crystal, symmetry, theory, result
FeCo3, Pmma, DFT (r2SCAN), energy above the ground-state hull 30 meV atom⁻¹; cohesive energy (E_coh) 4.79 eV/atom; density of states at the Fermi level 0.77 per eV per atom; Sommerfeld parameter γ from the bare DOS at EF 7.24 mJ/(mol K²); density 8.64 g/cm³
cubic AgNi₆Y₁₂, "Im-3, No. 204", DFT (r2SCAN), energy above the ground-state hull 15 meV atom⁻¹; cohesive energy (E_coh) 4.49 eV/atom; density of states at the Fermi level 0.92 per eV per atom; Sommerfeld parameter γ from the bare DOS at EF 41.0 mJ/(mol K²); density 5.55 g/cm³
orthorhombic CoHfInIr, "Imm2, No. 44", PBEsol+DMFT, Sommerfeld constant 24.644 mJ/(mol K²)
HfTi2In, P4/mmm, PBEsol+DMFT, Sommerfeld constant 10.620 mJ/(mol K²)